{"formula": "V2PdCu", "sg": "P4/mmm", "xc": "HSE06", "computed band gap [eV]": 0.00}